Computed values

Formula  Symmetry  Theory  Result  expt.
hexagonal LuTiB4  No. 191  Eliashberg theory (on r2SCAN's linear response, with PBEsol's spin-orbit correction)  Sommerfeld coefficient γ (r2SCAN, SOC-corrected where applicable) 4.03 mJ/(mol K²); superconducting transition temperature from anisotropic Eliashberg theory in r2SCAN, including any correction for spin-orbit coupling 0.0 K; r2SCAN electron-phonon coupling constant λ including any spin-orbit correction 0.26; isotropic Eliashberg Tc (r2SCAN, SOC-corrected where applicable) 0.0 K; λ⟨ω²⟩ 845 meV²; logarithmic average phonon frequency ω_log in r2SCAN, including any spin-orbit correction 44.2 meV  -
HfZrN2  P63/mmc  Eliashberg theory (on r2SCAN's linear response, with PBEsol's spin-orbit correction)  Sommerfeld coefficient γ (r2SCAN, SOC-corrected where applicable) 0.63 mJ/(mol K²); superconducting transition temperature from anisotropic Eliashberg theory in r2SCAN, including any correction for spin-orbit coupling 0.0 K; EPC constant λ 0.108; isotropic Eliashberg Tc (r2SCAN, SOC-corrected where applicable) 0.0 K; λ × mean-squared phonon energy from r2SCAN (SOC correction included, if any) 216 meV²; logarithmic average phonon frequency ω_log 33.2 meV  -
tetragonal KAu3In4  No. 123  Eliashberg theory (on r2SCAN's linear response, with PBEsol's spin-orbit correction)  Sommerfeld coefficient γ (r2SCAN, SOC-corrected where applicable) 11.74 mJ/(mol K²); superconducting transition temperature from anisotropic Eliashberg theory in r2SCAN, including any correction for spin-orbit coupling 0.6 K; EPC constant λ 0.54; Tc (isotropic Migdal–Eliashberg) 0.6 K; clean-limit λL (r2SCAN, SOC-corrected where applicable) 47 nm; r2SCAN superconducting coherence length in the clean limit, including any spin-orbit correction 1133 nm  -
orthorhombic Nb4AlC2  No. 63  r2SCAN with the coupling to phonons  Sommerfeld coefficient γ (r2SCAN, SOC-corrected where applicable) 10.24 mJ/(mol K²)  -
tetragonal Y4P3Se  No. 139  r2SCAN with the coupling to phonons  Sommerfeld coefficient γ (r2SCAN, SOC-corrected where applicable) 4.51 mJ/(mol K²)  -
monoclinic In3Te4  No. 12  Eliashberg theory (on r2SCAN's linear response, with PBEsol's spin-orbit correction)  Sommerfeld coefficient γ (r2SCAN, SOC-corrected where applicable) 5.43 mJ/(mol K²); superconducting transition temperature from anisotropic Eliashberg theory in r2SCAN, including any correction for spin-orbit coupling 0.9 K; EPC constant λ 0.55; Tc (isotropic Migdal–Eliashberg) 0.8 K; clean-limit λL (r2SCAN, SOC-corrected where applicable) 74 nm; r2SCAN superconducting coherence length in the clean limit, including any spin-orbit correction 857 nm  In3Te4 (R-3m): superconducting temperature 1.25 K
tetragonal CaIr2Ga2  No. 129  Eliashberg theory (on r2SCAN's linear response, with PBEsol's spin-orbit correction)  Sommerfeld coefficient γ (r2SCAN, SOC-corrected where applicable) 4.01 mJ/(mol K²); superconducting transition temperature from anisotropic Eliashberg theory in r2SCAN, including any correction for spin-orbit coupling 0.0 K; EPC constant λ 0.212; isotropic Eliashberg Tc (r2SCAN, SOC-corrected where applicable) 0.0 K; λ × mean-squared phonon energy from r2SCAN (SOC correction included, if any) 51 meV²; logarithmic average phonon frequency ω_log 10.3 meV  -
monoclinic Hf2CuGa3  No. 8  Eliashberg theory (on r2SCAN's linear response, with PBEsol's spin-orbit correction)  Sommerfeld coefficient γ (r2SCAN, SOC-corrected where applicable) 6.24 mJ/(mol K²); superconducting transition temperature from anisotropic Eliashberg theory in r2SCAN, including any correction for spin-orbit coupling 0.0 K; EPC constant λ 0.31; Tc (isotropic Migdal–Eliashberg) 0.0 K; λ × mean-squared phonon energy from r2SCAN (SOC correction included, if any) 82 meV²; logarithmic average phonon frequency ω_log in r2SCAN, including any spin-orbit correction 13.7 meV  -